According to r2SCAN+U, LiFe3O2F6 [P-421m] has a largest atomic moment of 4.03 μB, a magnetisation of 0.00 T and a lead of parallel spins over the best other order of -150 meV per magnetic atom.
According to r2SCAN, vacancy-ordered double perovskite Rb2TeBr6 [Fm-3m, no. 225] has a net magnetic moment of 0.00 μB per atom.
According to PBEsol, ZnAl2Se4 [I-4] has an elastic constant C44 of 36.30 GPa, a highest zone-centre vibration of the computed cell of 373.0 cm⁻¹, a Poisson's ratio (Hill average) of 0.249, a longitudinal speed of sound in a polycrystal of 4.191 km/s, a transverse speed of sound in a polycrystal of 2.421 km/s and an elastic Debye temperature of 279.1 K.
At the r2SCAN+rVV10 level, Li2ZrPtSb2 [P-4m2] shows a density of 7.14 g/cm³, a cohesive energy of 4.20 eV/atom and a states at Fermi level of 0.09 per eV per atom.
At the PBEsol level, 2H-Si shows an elastic constant C33 of 211.1 GPa, an elastic constant C44 of 47.32 GPa, a Poisson's ratio (Hill average) of 0.235, a Vickers hardness (empirical estimate) of 9.127 GPa, a longitudinal speed of sound in a polycrystal of 8.655 km/s and a transverse speed of sound in a polycrystal of 5.093 km/s. Experimentally, Si (Fd-3m) has a Poisson's ratio of 0.279, a longitudinal speed of sound of 8.47 km/s and a transverse speed of sound of 5.41 km/s. Experimentally, Si (diamond, Fd-3m) has a Knoop hardness of 1150 kgf/mm² (300 K).
At the r2SCAN level, zinc-blende AlP [F-43m, no. 216] shows a volume of 20.6 Å³ per atom.
At the r2SCAN, from the Fermi surface level, LuZnSn [P63/mmc, no. 194] shows a mean plasma frequency of 2.63 eV.
At the r2SCAN level, ZrTiSi [P4/nmm, no. 129] shows a largest atomic moment of 0.63 μB, a magnetisation of 0.16 T, a size of the spin polarisation at Fermi level of 6 % and a lead of parallel spins over the best other order of -1 meV per magnetic atom.
According to r2SCAN, Te7O12F4 [C2/c] has an electronic permittivity of 4.23.
At the WC level, BaGeF6 [R-3m, no. 166] shows a computed band gap of 5.76 eV.
At the HSE06 level, rock-salt AgBr [Fm-3m] (at 4 GPa) shows a computed band gap of 1.86 eV. Measurements on AgBr (NaCl structure, Fm-3m) at ambient pressure find a band gap of 2.68 eV (indirect, at low temperature).
At the r2SCAN linear response level, Ca3Co2O5Br2 [I4/mmm, no. 139] shows a magnon bandwidth by linear response of 212 meV, a Curie-Weiss temperature by linear response of -1384 K and a magnon speed by linear response of 73.2 km/s.
According to r2SCAN, CaB2O4 [Pna21] has a density of 3.36 g/cm³ and a cohesive energy of 6.60 eV/atom. Experimentally, it has a density of 3.052 g/cm³ (III, high-pressure form).
At the r2SCAN level, Ag2VO4 [C2/m, no. 12] shows a density of 5.96 g/cm³, an energy above competing phases of 43 meV/atom and a cohesive energy of 4.45 eV/atom.
At the r2SCAN, for the best-conducting or the mean polarisation level, VNiSb [F-43m, no. 216] shows an energy of the lowest plasmon for the best-conducting or the mean polarisation of 16.26 eV.
According to PBE, Ti3Sb [Pm-3n] has a shear modulus of 23.7 GPa and a Young's modulus of 67 GPa.